Simulation summary

When Hf4Zr4CN [C2/m] is calculated with HSE06, the unit cell volume (20 atoms) is 378.0 Å³.

We ran PET-OMat-S (machine-learned potential) on CuCoSe2 [P3m1] (remark: not the ground state) and found that its unit cell volume (4 atoms) is 80.38 Å³ and its volume per atom is 20.09 Å³.

We ran LDA on nickel tin germanide (Ni3SnGe2) [No. 191] and found that its unit-cell volume is 85.14 Å³, its number of atoms in the cell is 6 and its volume per atom is 14.19 Å³.

When intermetallic SrCaAg6 [No. 25] is calculated with r2SCAN, the cell volume is 181.9 Å³, the number of formula units Z is 1 and the volume per atom is 22.74 Å³.

When hafnium titanium niobium silicide (HfTiNb2Si4) [No. 6] is calculated with r2SCAN, the volume of the unit cell is 124.4 Å³ and the number of atoms in the cell is 8.

When Pd3PtIn4 [Im-3m] is calculated with SevenNet-l3i5 (machine-learned potential), the unit cell volume is 291.5 Å³ and the number of formula units Z is 2.

When ordered Ga0.5Al0.5S [No. 12] is calculated with r2SCAN, the unit cell volume is 387.4 Å³ and the number of atoms in the cell is 16.

When α-chromium is calculated with r2SCAN, the unit cell volume (2 atoms) is 22.41 Å³.

We ran RPBE on tin nitride (SnN3) [No. 166] and found that its volume of the unit cell (hexagonal axes) is 283.7 Å³ and its number of atoms in the cell is 24.

We ran PBE on intermetallic Ti3Mo [No. 225] and found that its volume of the conventional unit cell (16 atoms) is 265.3 Å³ and its volume per atom is 16.58 Å³.

When Al3Ga3P4As2 [No. 156] is calculated with LDA, the cell volume V is 247.1 Å³, the number of formula units Z is 1 and the volume per atom is 20.59 Å³.

We ran r2SCAN on Ce2CO [No. 141] and found that its unit-cell volume is 269.9 Å³ and its number of atoms in the cell is 16.

We ran r²SCAN+D3(BJ)-ATM on cesium hexabromotungstate(IV) (Cs2WBr6) [No. 225] and found that its cell volume (36 atoms) is 1207 Å³.

When potassium sodium iron oxide (K3NaFe2O8) [No. 164] is calculated with r²SCAN+U, the unit-cell volume is 215.7 Å³ and the number of formula units Z is 1.

We ran r2SCAN on lanthanum tin germanide (La2SnGe2) [No. 127] and found that its conventional cell volume is 266.3 Å³ and its number of formula units Z is 2.

When cadmium stannate (Cd2SnO4) [No. 55] is calculated with SevenNet-0 (machine-learned potential), the cell volume is 186.2 Å³ and the number of formula units Z is 2.